When NdMo6Se8 (space group #148) is calculated with PBEsol, from the Fermi surface, the mean plasma frequency is 1.44 eV.
When Sc2Ga3 (space group #43) is calculated with r²SCAN, from the Fermi surface, the mean plasma frequency is 3.13 eV.
We ran r²SCAN+rVV10, from the Fermi surface on ZnIn (space group #166) and found that its mean plasma frequency is 9.98 eV.
We ran r²SCAN, from the Fermi surface on MgTa3N4 (space group P63/mmc) and found that its mean plasma frequency is 3.15 eV.
When LiZnGe2N4 (space group I-4) is calculated with r²SCAN+rVV10, from the Fermi surface, the mean plasma frequency is 1.59 eV.
We ran r²SCAN, from the Fermi surface on CrPd4 (space group #87) and found that its mean plasma frequency is 4.01 eV.